Computed values

## Bi1 Sb1 Se1 Te2 (R3m, #160)
LDA results
volume of the conventional unit cell (hexagonal axes): 455.2 Å³
number of formula units Z: 3

## cesium zirconium fluoride Cs2ZrF6 (Fm-3m, #225)
PBEsol results
volume of the conventional unit cell: 779.8 Å³
number of atoms in the cell: 36

## Cl8 N1 Sc5 (C2/m, #12)
r2SCAN results
volume of the conventional unit cell (28 atoms): 578.8 Å³

## copper telluride Cu4Te3 (Pmmn, #59)
r2SCAN results
volume of the conventional unit cell: 290.5 Å³
number of atoms in the cell: 14

## Hf1 S2 Se2 Ti1 (P1, #1)
r2SCAN+D3(BJ) results
volume of the conventional unit cell: 133.1 Å³
number of formula units Z: 1

## antiperovskite Cr3PtN
TPSS results
remark: not the ground state; doubtful
volume of the conventional unit cell (5 atoms): 55.55 Å³

## Ge1 Si1 (I212121, #24)
r2SCAN results
volume of the conventional unit cell (16 atoms): 341.5 Å³

## BaNpCl6 (R-3)
r2SCAN+U results
volume of the conventional unit cell (hexagonal axes, 24 atoms): 803.3 Å³

## RbNiRhCl6 (P312)
r2SCAN+U+rVV10 results
volume of the conventional unit cell (Z = 1): 239.5 Å³

## tantalum niobium phosphide TaNbP2 (Pm, #6)
r2SCAN results
volume of the conventional unit cell: 215.2 Å³
number of atoms in the cell: 12

## copper palladium telluride CuPdTe (Pnma, #62)
r2SCAN results
volume of the conventional unit cell (12 atoms): 220.6 Å³

## potassium gold selenide KAuSe (Cmcm, #63)
r2SCAN results
volume of the conventional unit cell (12 atoms): 360.2 Å³

## lithium nickel iridium silicide Li3NiIr3Si (R-3m, #166)
r2SCAN results
volume of the conventional unit cell (hexagonal axes, 24 atoms): 280.6 Å³

## sodium manganese fluoride NaMn2F7 (C2/c, #15)
PBE results
volume of the conventional unit cell (40 atoms): 613.6 Å³
volume per atom: 15.34 Å³

## tetragonal PbTiO3
AM05 results
volume of the conventional unit cell (5 atoms): 62.59 Å³
volume per atom: 12.52 Å³

## Ge1 Si1 Zr4 (P4/mcc, #124)
r2SCAN results
volume of the conventional unit cell: 236.6 Å³
number of atoms in the cell: 12

## As4 Be2 Si1 Sn1 (I-4, #82)
PET-MAD-S 1.6 (machine-learned potential) results
volume of the conventional unit cell: 329.0 Å³
number of formula units Z: 2

## Br3 Cl3 Cs2 Pu1 (P1, #1)
PBEsol results
volume of the conventional unit cell: 306.1 Å³
number of atoms in the cell: 9

## intermetallic Mg3AgCu2 (P4/mmm, #123)
r2SCAN results
volume of the conventional unit cell: 96.89 Å³
number of formula units Z: 1

## yavapaiite-type BaMo(PO4)2
r2SCAN results
volume of the conventional unit cell: 341.0 Å³
number of formula units Z: 2
volume per atom: 14.21 Å³

## pyrite-type ZnSe2
r2SCAN+rVV10 results
volume of the conventional unit cell (Z = 4): 247.0 Å³
volume per atom: 20.58 Å³

## Ag2 Si1 Sn1 Te4 (Fmm2, #42)
PBEsol results
volume of the conventional unit cell: 984.5 Å³
number of atoms in the cell: 32

## Br1 Cu3 I2 (Imm2, #44)
PBEsol results
volume of the conventional unit cell (12 atoms): 297.0 Å³

## vanadium molybdenum chloride VMoCl6 (R-3, #148)
HSE06 results
volume of the conventional unit cell (hexagonal axes, 24 atoms): 534.4 Å³